First-principles data

formula	symmetry	system	expt.	functional	calculated band-gap energy [eV]
C₁₀H₇Sb₃	P1̄	-	-	PBEsol+D3	0.76
K₃Mo₄O₁₃F·3H₂O	P1̄	-	-	DFT (r2SCAN)	3.65
TaZr₂	P6/mmm	-	-	hybrid DFT (HSE06)	0.00
Na₂AgCl₃	Immm	-	-	hybrid DFT (HSE06)	3.97
MgCu₂I₄	I4̄2m	-	-	hybrid DFT (HSE06)	3.32
BaCd₂Sb	P4mm	-	-	HISS	0.00
La2SbI2	P-3m1	-	-	rev-vdW-DF2	0.00
BaBe₄SnO₇	P6₃mc	-	-	hybrid DFT (HSE06)	6.20
LiLuMgN₂	P3m1	-	-	hybrid DFT (HSE06)	3.32
NiPdPt6	P4/mmm	-	-	hybrid DFT (HSE06)	0.00
Tl₁₀Hg₃Cl₁₆	I4/m	-	-	hybrid DFT (HSE06)	3.31
ZnS₂O₆·6H₂O	P1̄	-	-	hybrid DFT (HSE06)	7.19
Sr₂VO(AsO₄)₂	Cc	-	-	hybrid DFT (HSE06)	3.44
LiBePO4	R3	-	-	an optimally tuned hybrid	10.46
CuAu-type copper indium sulfide	-	+2% equibiaxial strain in (100)	unstrained CuInS2 (chalcopyrite, I-42d): band gap = 1.53 eV (300 K)	DFT-PBEsol	0.00
CoPt₂Ni₃ (0 1 0) surface	Cm	5.3-Å-thick slab	-	hybrid DFT (HSE06)	0.00
Cs₂InBiI₆	Fm3̄m	+3% equibiaxial strain in (111), other strain components zero	-	evGW0@PBEsol	1.36
Li₅ReN₄	Pmmn	-	-	DFT (r2SCAN)	3.32
Y3RuZn2	Cmmm	-	-	DFT (r2SCAN)	0.00
hafnium silicate	F4̄3m	+2.4% uniaxial deformation along [110]	unstrained HfSiO4 (amorphous): band gap = 6.0 eV	DD-RSH-CAM	9.47
PbCrSbO₆	P3̄1c	-	-	r2SCAN+U	0.16
TiCu₂Al	P4/mmm	P4/mmm-type order, 67% pairs of dissimilar atoms	-	PBEsol+DMFT	0.00
CaMn₃O(PO₄)₃	P2₁/m	-	-	hybrid DFT (HSE06)	2.26
LuAu₂	P6/mmm	+3.6% uniaxial deformation along [0001]	-	hybrid DFT (HSE06)	0.00
Cr	Im-3m	+4.5% shear strain between [001] and [110]	unstrained Cr (bcc, Im-3m): band gap = 0 eV (a metal, no gap)	DFT (r2SCAN)	0.00
Nb3SeTe8	C2/m	-	-	HSE06+D3(BJ)	0.00
Rb₂AgFeF₆	Fm3̄m	-	-	hybrid DFT (HSE06)	3.47
NbW₅Mo	Fmm2	-	-	HSE03	0.00
SrInYO4	Pnma	random alloy	-	hybrid DFT (HSE06)	4.47
AgIn₂Ga	P4/mmm	-	-	DFT (r2SCAN)	0.00
PbMgCd₂TeSSe₂	P1	-	-	LDA (VWN)	1.21
C14H12BBrN2O2	C2/m	-	-	hybrid DFT (HSE06)	3.65